{"compound": "Lu2O3", "space_group": "No. 167", "system": "n-type conduction", "method": "r²SCAN + SOC", "Seebeck coefficient S at T = 300 K and doping concentration 1e+18 cm⁻³ [μV/K]": -381, "Seebeck coefficient S at T = 300 K and doping concentration 1e+19 cm⁻³ [μV/K]": -192, "Seebeck coefficient S at T = 300 K and doping concentration 1e+20 cm⁻³ [μV/K]": -58}
{"compound": "Al2Mg2S5", "space_group": "No. 164", "system": "n-type conduction", "method": "HSE06 + SOC", "Seebeck coefficient S at T = 300 K and doping concentration 1e+18 cm⁻³ [μV/K]": -534, "Seebeck coefficient S at T = 300 K and doping concentration 1e+19 cm⁻³ [μV/K]": -338, "Seebeck coefficient S at T = 300 K and doping concentration 1e+20 cm⁻³ [μV/K]": -161, "Seebeck coefficient S at T = 300 K and doping concentration 1e+21 cm⁻³ [μV/K]": -49}
{"compound": "Be4TeO7", "space_group": "F-43m", "system": "electrons", "method": "HSE06 + SOC", "Seebeck coefficient S at T = 300 K and doping concentration 1e+18 cm⁻³ [μV/K]": -353, "Seebeck coefficient S at T = 300 K and doping concentration 1e+19 cm⁻³ [μV/K]": -168, "Seebeck coefficient S at T = 300 K and doping concentration 1e+20 cm⁻³ [μV/K]": -48}
{"compound": "half-Heusler LuNiSb", "system": "hole transport", "method": "HSE06 + SOC", "Seebeck coefficient S at T = 300 K and doping concentration 1e+18 cm⁻³ [μV/K]": 396, "Seebeck coefficient S at T = 300 K and doping concentration 1e+19 cm⁻³ [μV/K]": 214, "Seebeck coefficient S at T = 300 K and doping concentration 1e+20 cm⁻³ [μV/K]": 83}
{"compound": "AlIn7P8", "space_group": "No. 216", "system": "n-type conduction", "method": "HSE06 + SOC", "Seebeck coefficient S at T = 300 K and doping concentration 1e+18 cm⁻³ [μV/K]": -220, "Seebeck coefficient S at T = 300 K and doping concentration 1e+19 cm⁻³ [μV/K]": -74, "Seebeck coefficient S at T = 300 K and doping concentration 1e+20 cm⁻³ [μV/K]": -21}
{"compound": "Ca2GaGeP", "space_group": "No. 11", "system": "hole transport", "method": "r²SCAN + SOC", "remark": "The undoped crystal's own electrons and holes change the coefficient by 10 μV/K or more up to 10¹⁹ per cm³ at 300 K, up to 10¹⁹ at 600 K and up to 10²⁰ at 900 K, and the second set's often at heavier doping and lower temperature too. Those values hang on the gap, and on giving electrons and holes the same relaxation time. r2SCAN usually makes a gap too narrow. HSE06 gives these bands a gap of 0.34 eV", "Seebeck coefficient S at T = 300 K and doping concentration 1e+18 cm⁻³ [μV/K]": 76, "Seebeck coefficient S at T = 300 K and doping concentration 1e+19 cm⁻³ [μV/K]": 151, "Seebeck coefficient S at T = 300 K and doping concentration 1e+20 cm⁻³ [μV/K]": 54}
{"compound": "Cd3HgO4", "space_group": "No. 31", "system": "hole transport", "method": "r²SCAN + SOC", "remark": "The undoped crystal's own electrons and holes change the coefficient by 10 μV/K or more up to 10²⁰ per cm³ at 300 K, up to 10²⁰ at 600 K and up to 10²¹ at 900 K, and the second set's often at heavier doping and lower temperature too. Those values, of which some even have their sign reversed, hang on the gap, and on giving electrons and holes the same relaxation time. r2SCAN usually makes a gap too narrow. HSE06 gives these bands a gap of 0.56 eV", "Seebeck coefficient S at T = 300 K and doping concentration 1e+18 cm⁻³ [μV/K]": -80, "Seebeck coefficient S at T = 300 K and doping concentration 1e+19 cm⁻³ [μV/K]": -21, "Seebeck coefficient S at T = 300 K and doping concentration 1e+20 cm⁻³ [μV/K]": 166, "Seebeck coefficient S at T = 300 K and doping concentration 1e+21 cm⁻³ [μV/K]": 81}
{"compound": "F2OZr", "space_group": "No. 29", "system": "hole transport", "method": "r²SCAN + SOC", "Seebeck coefficient S at T = 300 K and doping concentration 1e+18 cm⁻³ [μV/K]": 658, "Seebeck coefficient S at T = 300 K and doping concentration 1e+19 cm⁻³ [μV/K]": 460, "Seebeck coefficient S at T = 300 K and doping concentration 1e+20 cm⁻³ [μV/K]": 263, "Seebeck coefficient S at T = 300 K and doping concentration 1e+21 cm⁻³ [μV/K]": 98}
{"compound": "BaMgO8S2", "space_group": "No. 148", "system": "hole transport", "method": "HSE06 + SOC", "remark": "The holes are so heavy that they may hop rather than move in bands, which the calculation assumes", "Seebeck coefficient S at T = 300 K and doping concentration 1e+18 cm⁻³ [μV/K]": 725, "Seebeck coefficient S at T = 300 K and doping concentration 1e+19 cm⁻³ [μV/K]": 527, "Seebeck coefficient S at T = 300 K and doping concentration 1e+20 cm⁻³ [μV/K]": 333, "Seebeck coefficient S at T = 300 K and doping concentration 1e+21 cm⁻³ [μV/K]": 156}
{"compound": "β-Al2O5Ti", "space_group": "No. 63", "system": "hole transport", "method": "r²SCAN + SOC", "Seebeck coefficient S at T = 300 K and doping concentration 1e+18 cm⁻³ [μV/K]": 524, "Seebeck coefficient S at T = 300 K and doping concentration 1e+19 cm⁻³ [μV/K]": 328, "Seebeck coefficient S at T = 300 K and doping concentration 1e+20 cm⁻³ [μV/K]": 149, "Seebeck coefficient S at T = 300 K and doping concentration 1e+21 cm⁻³ [μV/K]": 65}
{"compound": "BaCa2O3", "space_group": "P-3m1", "system": "electrons", "method": "HSE06 + SOC", "Seebeck coefficient S at T = 300 K and doping concentration 1e+18 cm⁻³ [μV/K]": -540, "Seebeck coefficient S at T = 300 K and doping concentration 1e+19 cm⁻³ [μV/K]": -344, "Seebeck coefficient S at T = 300 K and doping concentration 1e+20 cm⁻³ [μV/K]": -161, "Seebeck coefficient S at T = 300 K and doping concentration 1e+21 cm⁻³ [μV/K]": -46}
{"compound": "NdRh3C", "space_group": "Pm-3m", "system": "holes", "method": "r²SCAN + SOC", "remark": "The undoped crystal's own electrons and holes change the coefficient by 10 μV/K or more up to 10²¹ per cm³ at 300 K, up to 10²¹ at 600 K and up to 10²¹ at 900 K, and the second set's often at heavier doping and lower temperature too. Those values, of which some even have their sign reversed, hang on the overlap, and on giving electrons and holes the same relaxation time. r2SCAN can close a real gap. In the DFT code and without spin-orbit coupling, HSE06 gives these bands no gap", "Seebeck coefficient S at T = 300 K and doping concentration 1e+18 cm⁻³ [μV/K]": -7, "Seebeck coefficient S at T = 300 K and doping concentration 1e+19 cm⁻³ [μV/K]": -7, "Seebeck coefficient S at T = 300 K and doping concentration 1e+20 cm⁻³ [μV/K]": -7, "Seebeck coefficient S at T = 300 K and doping concentration 1e+21 cm⁻³ [μV/K]": -4}
{"compound": "BeGeAs2", "space_group": "I-42d", "system": "holes", "method": "r²SCAN + SOC", "remark": "The undoped crystal's own electrons and holes change the coefficient by 10 μV/K or more up to 10¹⁸ per cm³ at 900 K, and the second set's often at heavier doping and lower temperature too. Those values hang on the gap, and on giving electrons and holes the same relaxation time. r2SCAN usually makes a gap too narrow. HSE06 gives these bands a gap of 1.19 eV", "Seebeck coefficient S at T = 300 K and doping concentration 1e+18 cm⁻³ [μV/K]": 426, "Seebeck coefficient S at T = 300 K and doping concentration 1e+19 cm⁻³ [μV/K]": 238, "Seebeck coefficient S at T = 300 K and doping concentration 1e+20 cm⁻³ [μV/K]": 96, "Seebeck coefficient S at T = 300 K and doping concentration 1e+21 cm⁻³ [μV/K]": 34}
{"compound": "O2STm2", "space_group": "No. 164", "system": "n-type conduction", "method": "r²SCAN + SOC", "Seebeck coefficient S at T = 300 K and doping concentration 1e+18 cm⁻³ [μV/K]": -500, "Seebeck coefficient S at T = 300 K and doping concentration 1e+19 cm⁻³ [μV/K]": -305, "Seebeck coefficient S at T = 300 K and doping concentration 1e+20 cm⁻³ [μV/K]": -131, "Seebeck coefficient S at T = 300 K and doping concentration 1e+21 cm⁻³ [μV/K]": -40}
{"compound": "BaH2", "space_group": "No. 194", "system": "hole transport", "method": "HSE06 + SOC", "Seebeck coefficient S at T = 300 K and doping concentration 1e+18 cm⁻³ [μV/K]": 439, "Seebeck coefficient S at T = 300 K and doping concentration 1e+19 cm⁻³ [μV/K]": 244, "Seebeck coefficient S at T = 300 K and doping concentration 1e+20 cm⁻³ [μV/K]": 80, "Seebeck coefficient S at T = 300 K and doping concentration 1e+21 cm⁻³ [μV/K]": 23}
{"compound": "O5PdSe2", "space_group": "No. 15", "system": "n-type conduction", "method": "HSE06 + SOC", "Seebeck coefficient S at T = 300 K and doping concentration 1e+18 cm⁻³ [μV/K]": -653, "Seebeck coefficient S at T = 300 K and doping concentration 1e+19 cm⁻³ [μV/K]": -454, "Seebeck coefficient S at T = 300 K and doping concentration 1e+20 cm⁻³ [μV/K]": -256, "Seebeck coefficient S at T = 300 K and doping concentration 1e+21 cm⁻³ [μV/K]": -72}
{"compound": "wurtzstannite Cu2GeS4Zn", "system": "hole transport", "method": "HSE06 + SOC", "Seebeck coefficient S at T = 300 K and doping concentration 1e+18 cm⁻³ [μV/K]": 486, "Seebeck coefficient S at T = 300 K and doping concentration 1e+19 cm⁻³ [μV/K]": 291, "Seebeck coefficient S at T = 300 K and doping concentration 1e+20 cm⁻³ [μV/K]": 124, "Seebeck coefficient S at T = 300 K and doping concentration 1e+21 cm⁻³ [μV/K]": 57}
{"compound": "aragonite-type BaCO3", "system": "hole transport", "method": "HSE06 + SOC", "Seebeck coefficient S at T = 300 K and doping concentration 1e+18 cm⁻³ [μV/K]": 715, "Seebeck coefficient S at T = 300 K and doping concentration 1e+19 cm⁻³ [μV/K]": 516, "Seebeck coefficient S at T = 300 K and doping concentration 1e+20 cm⁻³ [μV/K]": 320, "Seebeck coefficient S at T = 300 K and doping concentration 1e+21 cm⁻³ [μV/K]": 132}
{"compound": "monoclinic RbTaO3", "space_group": "C2/m", "system": "holes", "method": "HSE06 + SOC", "remark": "The holes are so heavy that they may hop rather than move in bands, which the calculation assumes", "Seebeck coefficient S at T = 300 K and doping concentration 1e+18 cm⁻³ [μV/K]": 743, "Seebeck coefficient S at T = 300 K and doping concentration 1e+19 cm⁻³ [μV/K]": 545, "Seebeck coefficient S at T = 300 K and doping concentration 1e+20 cm⁻³ [μV/K]": 346, "Seebeck coefficient S at T = 300 K and doping concentration 1e+21 cm⁻³ [μV/K]": 142}
{"compound": "Er2Mo2C3", "space_group": "C2/m", "system": "electrons", "method": "r²SCAN + SOC", "remark": "The undoped crystal's own electrons and holes change the coefficient by 10 μV/K or more up to 10²⁰ per cm³ at 300 K, up to 10²¹ at 600 K and up to 10²¹ at 900 K, and the second set's often at heavier doping and lower temperature too. Those values hang on the overlap, and on giving electrons and holes the same relaxation time. r2SCAN can close a real gap", "Seebeck coefficient S at T = 300 K and doping concentration 1e+18 cm⁻³ [μV/K]": -10, "Seebeck coefficient S at T = 300 K and doping concentration 1e+19 cm⁻³ [μV/K]": -10, "Seebeck coefficient S at T = 300 K and doping concentration 1e+20 cm⁻³ [μV/K]": -11, "Seebeck coefficient S at T = 300 K and doping concentration 1e+21 cm⁻³ [μV/K]": -12}
{"compound": "AgO8P3", "space_group": "No. 12", "system": "n-type conduction", "method": "r²SCAN + SOC", "Seebeck coefficient S at T = 300 K and doping concentration 1e+18 cm⁻³ [μV/K]": -419, "Seebeck coefficient S at T = 300 K and doping concentration 1e+19 cm⁻³ [μV/K]": -227, "Seebeck coefficient S at T = 300 K and doping concentration 1e+20 cm⁻³ [μV/K]": -76}
{"compound": "Na3O2Tl", "space_group": "No. 62", "system": "hole transport", "method": "HSE06 + SOC", "Seebeck coefficient S at T = 300 K and doping concentration 1e+18 cm⁻³ [μV/K]": 699, "Seebeck coefficient S at T = 300 K and doping concentration 1e+19 cm⁻³ [μV/K]": 501, "Seebeck coefficient S at T = 300 K and doping concentration 1e+20 cm⁻³ [μV/K]": 302, "Seebeck coefficient S at T = 300 K and doping concentration 1e+21 cm⁻³ [μV/K]": 109}
{"compound": "F5GaSn", "space_group": "No. 15", "system": "n-type conduction", "method": "r²SCAN + SOC", "Seebeck coefficient S at T = 300 K and doping concentration 1e+18 cm⁻³ [μV/K]": -521, "Seebeck coefficient S at T = 300 K and doping concentration 1e+19 cm⁻³ [μV/K]": -325, "Seebeck coefficient S at T = 300 K and doping concentration 1e+20 cm⁻³ [μV/K]": -150, "Seebeck coefficient S at T = 300 K and doping concentration 1e+21 cm⁻³ [μV/K]": -56}
{"compound": "tetragonal O3SrTi", "space_group": "No. 140", "system": "n-type conduction", "method": "HSE06 + SOC", "Seebeck coefficient S at T = 300 K and doping concentration 1e+18 cm⁻³ [μV/K]": -598, "Seebeck coefficient S at T = 300 K and doping concentration 1e+19 cm⁻³ [μV/K]": -401, "Seebeck coefficient S at T = 300 K and doping concentration 1e+20 cm⁻³ [μV/K]": -214, "Seebeck coefficient S at T = 300 K and doping concentration 1e+21 cm⁻³ [μV/K]": -76}
{"compound": "N12P6TeZn4", "space_group": "No. 217", "system": "hole transport", "method": "r²SCAN + SOC", "remark": "The holes are so heavy that they may hop rather than move in bands, which the calculation assumes", "Seebeck coefficient S at T = 300 K and doping concentration 1e+18 cm⁻³ [μV/K]": 764, "Seebeck coefficient S at T = 300 K and doping concentration 1e+19 cm⁻³ [μV/K]": 566, "Seebeck coefficient S at T = 300 K and doping concentration 1e+20 cm⁻³ [μV/K]": 367, "Seebeck coefficient S at T = 300 K and doping concentration 1e+21 cm⁻³ [μV/K]": 171}
{"compound": "Bi-I", "system": "hole transport", "method": "r²SCAN + SOC", "remark": "The undoped crystal's own electrons and holes change the coefficient by 10 μV/K or more up to 10¹⁹ per cm³ at 300 K, up to 10²⁰ at 600 K and up to 10²⁰ at 900 K, and the second set's often at heavier doping and lower temperature too. Those values, of which some even have their sign reversed, hang on the overlap, and on giving electrons and holes the same relaxation time. r2SCAN can close a real gap. HSE06 gives these bands no gap", "Seebeck coefficient S at T = 300 K and doping concentration 1e+18 cm⁻³ [μV/K]": -74, "Seebeck coefficient S at T = 300 K and doping concentration 1e+19 cm⁻³ [μV/K]": -3, "Seebeck coefficient S at T = 300 K and doping concentration 1e+20 cm⁻³ [μV/K]": 171, "Seebeck coefficient S at T = 300 K and doping concentration 1e+21 cm⁻³ [μV/K]": 78}
{"compound": "BaMgSi", "space_group": "No. 62", "system": "n-type conduction", "method": "r²SCAN + SOC", "remark": "The undoped crystal's own electrons and holes change the coefficient by 10 μV/K or more up to 10¹⁸ per cm³ at 300 K, up to 10¹⁹ at 600 K and up to 10²⁰ at 900 K, and the second set's often at heavier doping and lower temperature too. Those values, of which some even have their sign reversed, hang on the gap, and on giving electrons and holes the same relaxation time. r2SCAN usually makes a gap too narrow. HSE06 gives these bands a gap of 0.37 eV", "Seebeck coefficient S at T = 300 K and doping concentration 1e+18 cm⁻³ [μV/K]": -420, "Seebeck coefficient S at T = 300 K and doping concentration 1e+19 cm⁻³ [μV/K]": -279, "Seebeck coefficient S at T = 300 K and doping concentration 1e+20 cm⁻³ [μV/K]": -107, "Seebeck coefficient S at T = 300 K and doping concentration 1e+21 cm⁻³ [μV/K]": -37}
{"compound": "AlMgO5P", "space_group": "No. 14", "system": "hole transport", "method": "HSE06 + SOC", "Seebeck coefficient S at T = 300 K and doping concentration 1e+18 cm⁻³ [μV/K]": 717, "Seebeck coefficient S at T = 300 K and doping concentration 1e+19 cm⁻³ [μV/K]": 519, "Seebeck coefficient S at T = 300 K and doping concentration 1e+20 cm⁻³ [μV/K]": 323, "Seebeck coefficient S at T = 300 K and doping concentration 1e+21 cm⁻³ [μV/K]": 145}
{"compound": "BaCu2P4", "space_group": "No. 70", "system": "n-type conduction", "method": "r²SCAN + SOC", "remark": "The undoped crystal's own electrons and holes change the coefficient by 10 μV/K or more up to 10²¹ per cm³ at 300 K, up to 10²¹ at 600 K and up to 10²¹ at 900 K, and the second set's often at heavier doping and lower temperature too. Those values, of which some even have their sign reversed, hang on the overlap, and on giving electrons and holes the same relaxation time. r2SCAN can close a real gap. HSE06 gives these bands no gap", "Seebeck coefficient S at T = 300 K and doping concentration 1e+18 cm⁻³ [μV/K]": -1, "Seebeck coefficient S at T = 300 K and doping concentration 1e+19 cm⁻³ [μV/K]": -2, "Seebeck coefficient S at T = 300 K and doping concentration 1e+20 cm⁻³ [μV/K]": -4, "Seebeck coefficient S at T = 300 K and doping concentration 1e+21 cm⁻³ [μV/K]": -14}
{"compound": "chalcopyrite AlCuS2", "system": "hole transport", "method": "HSE06 + SOC", "Seebeck coefficient S at T = 300 K and doping concentration 1e+18 cm⁻³ [μV/K]": 544, "Seebeck coefficient S at T = 300 K and doping concentration 1e+19 cm⁻³ [μV/K]": 350, "Seebeck coefficient S at T = 300 K and doping concentration 1e+20 cm⁻³ [μV/K]": 188, "Seebeck coefficient S at T = 300 K and doping concentration 1e+21 cm⁻³ [μV/K]": 94}
{"compound": "Ca2O8Ti3", "space_group": "No. 12", "system": "hole transport", "method": "r²SCAN + SOC", "Seebeck coefficient S at T = 300 K and doping concentration 1e+18 cm⁻³ [μV/K]": 725, "Seebeck coefficient S at T = 300 K and doping concentration 1e+19 cm⁻³ [μV/K]": 527, "Seebeck coefficient S at T = 300 K and doping concentration 1e+20 cm⁻³ [μV/K]": 331, "Seebeck coefficient S at T = 300 K and doping concentration 1e+21 cm⁻³ [μV/K]": 148}
{"compound": "Pb3SnTe4", "space_group": "No. 123", "system": "hole transport", "method": "r²SCAN + SOC", "remark": "The undoped crystal's own electrons and holes change the coefficient by 10 μV/K or more up to 10¹⁹ per cm³ at 300 K, up to 10¹⁹ at 600 K and up to 10²⁰ at 900 K, and the second set's often at heavier doping and lower temperature too. Those values, of which some even have their sign reversed, hang on the gap, and on giving electrons and holes the same relaxation time. r2SCAN usually makes a gap too narrow. HSE06 gives these bands a gap of 0.06 eV", "Seebeck coefficient S at T = 300 K and doping concentration 1e+18 cm⁻³ [μV/K]": 21, "Seebeck coefficient S at T = 300 K and doping concentration 1e+19 cm⁻³ [μV/K]": 121, "Seebeck coefficient S at T = 300 K and doping concentration 1e+20 cm⁻³ [μV/K]": 92, "Seebeck coefficient S at T = 300 K and doping concentration 1e+21 cm⁻³ [μV/K]": 37}